[r²SCAN] CePaSi2O8 (I-4m2): electrons per atom (filled shells, Ce 5d) = 1.2, band centre from the valence band top (filled shells, Ce 5d) = -5.98 eV, electrons per atom (filled shells, Ce 4f) = 1.1, band centre from the valence band top (filled shells, Ce 4f) = -1.02 eV, electrons per atom (filled shells, Pa 6d) = 1.5, band centre from the valence band top (filled shells, Pa 6d) = -6.48 eV